* ZrRhCu (space group Cmcm): r2SCAN average interband ε_2 from 800 to 2500 nm 38.8, average 700–1350 nm optical absorption per particle volume for a small spherical nanoparticle in water 5.5 μm² per μm³, average 400–700 nm optical absorption per particle volume for a small spherical nanoparticle in water 13.4 μm² per μm³